First-principles data

Calculations on Nb2Ca4O9 [P2_1/c] with DFT-r2SCAN yield a hole effective mass m_h* at 8° from [100] of 5.5 m_e, a m_h* along b of 11 m_e and a hole mass 8° off the ab-plane normal of 17 m_e.
With DFT-r2SCAN, we obtain for Ti8PbGe3 [Imm2] an electronic density of states near the Fermi level (within about 0.4 eV) of 0.741 states/eV per atom.
Calculations on Hf4Mn [I4/m] with DFT-r2SCAN yield a V/N of 20 Å^3/atom.
With MACE-MPA-0 (machine-learned potential), we obtain for Al12RuCu [R-3] a lowest optical phonon frequency at Γ (imaginary shown as negative) of 55.93 cm^-1.
Calculations on V2Ti2Li3O8 [C2/m] with r2SCAN+U yield a theoretical VBM–CBM gap of 0.3 eV.
With DFT-r2SCAN, we obtain for SnGeSeTe [R3m] an electron band mass of 0.24 m_e.
With DFT-r2SCAN, we obtain for TiHf2SiO8 [P2/m] (at 3 gigapascals) a hole conductivity effective mass (directional harmonic mean) of 1.837 m_e.
Calculations on Cu3AlGa2S6 [C2/m] with DFT-r2SCAN (remark: doubtful) yield a hole conductivity effective mass (directional harmonic mean) of 0.670 m_e.
With DFT-r2SCAN, we obtain for Ru3Sc3Ge2Si [P-62m] a reflectivity (450 nm) of 48 %, a reflectivity (550 nm) of 49 %, a reflectivity (633 nm) of 57 % and a reflectivity (650 nm) of 58 %.
With r2SCAN+U, we obtain for Fe5VP6O24 [P1] a separation of the two highest valence bands in the VBM spin channel of 1.09 eV and a separation of the valence-band edges of the two spin channels of 0.41 eV.
With r2SCAN+U, we obtain for Ba3CuSb2O9 [C2/m] an E_f of -2.3 eV/atom.
With DFT-HSE06, we obtain for interstitial Li in amorphous LaAlO3 (mean over sites) (remark: this method failed its lab check; a learned potential made the glass) a trap level E_t − E_v (+1/0) of 4.66 eV and a donor ionization energy (+1/0) of 0.60 eV.
Calculations on LiNa2K3AsP17 [P1] with DFT-HSE06 yield an E_f of -0.4 eV/atom.
Calculations on MoNbB [Cmcm] with BEEF-vdW yield a theoretical VBM–CBM gap of 0.0 eV.
Calculations on SnCoNb half-Heusler with GW (G₀W₀@r2SCAN) yield a theoretical smallest direct gap of 1.59 eV.
With WC, we obtain for Hf3Pt2PdAl3 [P-62m] an electronic density of states near the Fermi level (within about 0.2 eV) of 0.294 states/eV per atom.